Simulation summary

CrRuZn [I4mm] | DFT (r2SCAN) | total magnetic moment per atom: 0.00 μ_B/atom